First-principles data

Q: What does Stillinger-Weber (force field) give for ZnHg4Se2Te3 (I-4m2)?
A: The volume of the conventional unit cell (20 atoms) is 606.5 Å³ and the volume per atom is 30.32 Å³.

Task: estimate the PET-OMAD-S (machine-learned potential) result for Ga3BP4 (Pmm2).
Answer: cell volume V (Z = 1) 140.8 Å³

Q: What does DFT (PBE) give for rhombohedral Rb5AuSb2 (R-3m, rhombohedral)?
A: The unit cell volume (hexagonal axes, 24 atoms) is 1021 Å³ and the volume per atom is 42.53 Å³.

Task: estimate the r²SCAN+rVV10 result for trigonal Zr2NbSn2Se10 (P3m1, trigonal).
Answer: volume of the conventional unit cell (Z = 1) 378.8 Å³ and volume per atom 25.25 Å³

Q: What does r2SCAN meta-GGA give for tetragonal ThSi2 (thorium disilicide) (I4/mmm, tetragonal)?
A: The volume of the unit cell is 123.1 Å³ and the number of formula units Z is 2.

Task: estimate the HSEsol result for cubic ordered Sr0.25Ca0.75S (Pm-3m, cubic).
Answer: volume of the unit cell 189.1 Å³, number of atoms in the cell 8 and volume per atom 23.64 Å³

Task: estimate the MACE-MPA-0 (machine-learned potential) result for trigonal Li2CaSiO4 (lithium calcium orthosilicate) (P3121, trigonal).
Answer: volume of the unit cell (24 atoms) 267.5 Å³

Q: What does r2SCAN meta-GGA give for orthorhombic HfFe6Ga6 (Immm, orthorhombic)?
A: The cell volume V is 359.8 Å³ and the number of atoms in the cell is 26.

Q: What does HSE06+D3 give for rhombohedral LaClBrI (R3m, rhombohedral)?
A: The volume of the conventional unit cell (hexagonal axes, Z = 3) is 425.6 Å³ and the volume per atom is 35.46 Å³.

Task: estimate the r2SCAN meta-GGA result for ThPdSn (Pnma).
Answer: cell volume 284.8 Å³ and number of formula units Z 4

Q: What does r2SCAN meta-GGA give for orthorhombic Hf2ZnC (Cmcm, orthorhombic)?
A: The unit cell volume (16 atoms) is 250.2 Å³ and the volume per atom is 15.64 Å³.

Task: estimate the r²SCAN+rVV10 result for Y3GeC (Pm-3m).
Answer: volume of the conventional unit cell 110.3 Å³, number of atoms in the cell 5 and volume per atom 22.07 Å³

Q: What does r²SCAN+rVV10 give for La2Mg2Te5 (Pm)?
A: The cell volume (Z = 8) is 2454 Å³.

Q: What does r2SCAN meta-GGA give for tetragonal Sc2HfGa (P4/mmm, tetragonal)?
A: The volume of the unit cell is 83.90 Å³ and the number of formula units Z is 1.

Task: estimate the SevenNet-l3i5 (machine-learned potential) result for cubic GeTiO4 (F-43m, cubic).
Answer: unit-cell volume (Z = 4) 556.0 Å³

Q: What does CHGNet 0.3.0 (machine-learned potential) give for tetragonal RuO2 (ruthenium oxide) (P42/mnm, tetragonal)?
A: The conventional cell volume is 64.54 Å³ and the number of formula units Z is 2.

Q: What does r2SCAN meta-GGA give for orthorhombic Cu4Se5S (Pmmn, orthorhombic)?
A: The cell volume is 386.0 Å³ and the number of formula units Z is 2.

Q: What does DFT-LDA give for KNaZn2P2 (P4mm)?
A: The unit cell volume is 118.0 Å³ and the number of atoms in the cell is 6.

Q: What does DFT-LDA give for cubic LiTiPtTl (F-43m, cubic)?
A: The unit cell volume (16 atoms) is 248.6 Å³.

Q: What does GFN1-xTB (tight binding) give for rhombohedral Co6PdPtSi8 (R3, rhombohedral)?
A: The unit cell volume (hexagonal axes) is 596.0 Å³ and the number of atoms in the cell is 48.

Q: What does r2SCAN meta-GGA give for tetragonal CaRuPtSi2 (I-4m2, tetragonal)?
A: The unit-cell volume is 168.9 Å³ and the number of atoms in the cell is 10.

Q: What does r2SCAN meta-GGA give for monoclinic CsPd15B2S2 (C2, monoclinic)?
A: The volume of the conventional unit cell (40 atoms) is 701.2 Å³.

Task: estimate the MACE-MPA-0 (machine-learned potential) result for cubic TaCu3 (Fm-3m, cubic).
Answer: unit cell volume 215.4 Å³ and number of formula units Z 4

Task: estimate the optB88-vdW result for HfSeH2 (R-3m).
Answer: unit cell volume (hexagonal axes, 24 atoms) 305.9 Å³